With r2SCAN, we obtain for Hf2NbC2 (C2/c) a conventional cell volume (20 atoms) of 287.6 Å³ and a volume per atom of 14.38 Å³.
With PBEsol, we obtain for V10Co (C2/m) a conventional cell volume of 276.6 Å³, a number of atoms in the cell of 22 and a volume per atom of 12.57 Å³.